Calculations on P63/mmc Mo2GaC(0001) on Immm K2PtS2(011) with r2SCAN+rVV10 (remark: this method failed a lab check: work of separation) yield an ideal work of separation of 1.29 J/m^2. Calculations on a CdCN2(01-12)/polar orthorhombic ZrO2(110) junction with r2SCAN+rVV10 yield an ideal work of separation of 1.72 J/m^2, a shortest nearest-neighbor distance across the interface of 2.26 Å and an interface dipole of 0.367 eV. With r2SCAN+rVV10, we obtain for F-43m HfPdSn(100) on P21/c La2SiO5(010) an ideal work of separation of 1.06 J/m^2, a shortest nearest-neighbor distance across the interface of 2.03 Å and an interface dipole of 1.26 eV. With r2SCAN+rVV10, we obtain for bilayer TcCl3 a W_sep of 0.234 J/m^2, an interfacial shear stiffness of 11.7 GPa/nm and a z_min(upper-layer nuclei) − z_max(lower-layer nuclei) of 2.74 Å. With r2SCAN+rVV10, we obtain for a GdSb(100)/Nd(0001) junction an ideal work of separation of 1.76 J/m^2, a shortest nearest-neighbor distance across the interface of 3.28 Å and a contact potential of 0.74 eV. Calculations on a MgB4(001)/BaCO3(100) junction with r2SCAN+rVV10 yield an ideal work of separation of 1.61 J/m^2, a shortest nearest-neighbor distance across the interface of 1.42 Å and an interface dipole of 1.11 eV. With r2SCAN+rVV10, we obtain for a PtIn2(111)/WC(10-11) junction an ideal work of separation of 2.84 J/m^2, a shortest nearest-neighbor distance across the interface of 2.37 Å and a contact potential of -0.10 eV. With r2SCAN+rVV10, we obtain for CuAu(101) on Ta2C(0001) an ideal work of separation of 4.19 J/m^2, a work of adhesion (limited to the metal's work of cohesion) of 2.81 J/m^2, a θ_c of 0 ° and an interfacial separation of 2.20 Å. With r2SCAN+rVV10, we obtain for Cmcm ZrSi(010) on Pm-3m SrMg(100) an ideal work of separation of 1.81 J/m^2, a shortest nearest-neighbor distance across the interface of 2.56 Å and a contact potential of 1.15 eV. With r2SCAN+rVV10, we obtain for P21/c Pt5Se4(001) on I-42d ZnSnP2(110) (remark: this method failed a lab check: work of separation) an ideal work of separation of 0.990 J/m^2. With r2SCAN+rVV10, we obtain for a NbRh3(110)/CdF2(110) junction (remark: this method failed a lab check: work of separation) an ideal work of separation of 2.09 J/m^2. Calculations on a cubic CdS(110)/Li3NbO4(110) junction with r2SCAN+rVV10 yield an ideal work of separation of 0.539 J/m^2, a shortest nearest-neighbor distance across the interface of 2.23 Å and an interface dipole of 0.843 eV. Calculations on I4/m Ta4N5(100) on P213 CoSi(100), fit 2 with r2SCAN+rVV10 yield an ideal work of separation of 2.52 J/m^2, a shortest nearest-neighbor distance across the interface of 1.92 Å and a contact potential of -1.28 eV. Calculations on P-3m1 CaZn2As2(10-11) on P42/mnm MnF2(100) with r2SCAN+rVV10 yield an ideal work of separation of 0.52 J/m^2, a shortest nearest-neighbor distance across the interface of 2.12 Å and an interface dipole of -0.80 eV. With r2SCAN+rVV10, we obtain for a SrHg(100)/TiN(100) junction, lattice match 2 an ideal work of separation of 0.981 J/m^2, a shortest nearest-neighbor distance across the interface of 2.64 Å and a contact potential of 0.961 eV. Calculations on Fm-3m HoAs(100) on Pm-3m SrTiO3(100) with r2SCAN+rVV10 (remark: this method failed a lab check: work of separation) yield an ideal work of separation of 1.93 J/m^2.